Calculated properties

formula, symmetry, case, theory, volume [A^3/atom]
BiSnTe3, P21/m, -, r2SCAN+rVV10, 33.3
CoNi4PtW6, Amm2, "biaxial ε_∥ = -4.5%, (100) plane", SevenNet-0 (machine-learned potential), 13.4